First-principles data

compound; symmetry; functional; energy at which direct absorption first reaches 1 per micrometre [eV]; computed energy difference ΔE (absorption onset minus band gap) [eV]; energy at which direct absorption first reaches 10 per micrometre [eV]; absorption coefficient at 589 nm from direct transitions [per μm]; photovoltaic efficiency limit of a 0.5 μm film from direct optical transitions [%]
MgFeGaO4; Imma; r2SCAN+U shifted to the HSE06 gap; 3.93; 0.80; 4.27; 0.00; 0.4
BeTe; P4_2/mnm; r2SCAN shifted to the HSE06 gap; 3.68; 1.01; 4.36; 0.00; 0.8
Cs3NaIn2Br6; C2/m; r2SCAN+rVV10 shifted to the HSE06 gap; 3.77; 0.35; 4.06; 0.00; 0.3
SrGeTeO6; P-31c; r2SCAN shifted to the HSE06 gap; 5.52; 0.37; 5.98; 0.00; 0.0